- LiSc2O3 [C2/m]: r²SCAN magnetic moment 0.00 μB per formula unit
- MnFePtNi5 [Amm2]: optB88-vdW+SOC (remark: another spin order may be lower) magnetic moment 9.50 μB per formula unit
- Ag2Ga2Te3S [C2]: HSE06+D3 magnetic moment 0.00 μB per formula unit
- Ca6BeTh6F30 [R-3]: r2SCAN+rVV10 magnetic moment 0.00 μB per formula unit
- rhombohedral samarium oxyfluoride: SOGGA (remark: other calculations of this phase find no net moment) magnetic moment 5.00 μB per formula unit
- LuAu3 [Pmmn]: r2SCAN+rVV10 magnetic moment 0.00 μB per formula unit
- CsNa4Pt [I4/mcm]: r²SCAN magnetic moment 0.00 μB per formula unit
- Mg12Zn11GeSe24 [Pm]: HSEsol magnetic moment 0.00 μB per formula unit
- Ba3CaTi4O10 [I4/mmm]: HISS magnetic moment 0.07 μB per formula unit
- SrPbO2 [P21/c]: r²SCAN magnetic moment 0.00 μB per formula unit
- Bi4MnS7 [C2/m]: r²SCAN magnetic moment 0.00 μB per formula unit
- La9In3N2 [P-3m1]: r²SCAN magnetic moment 1.62 μB per formula unit
- AgBiCdO4 [P2/m]: r2SCAN+rVV10 magnetic moment 0.00 μB per formula unit
- Hf2TiN [Amm2]: r²SCAN magnetic moment 0.00 μB per formula unit
- WRu6Si [P-6m2]: r²SCAN magnetic moment 1.7 μB per formula unit
- quaternary Heusler CrFeCoGa: GGA-PBEsol magnetic moment 2.01 μB per formula unit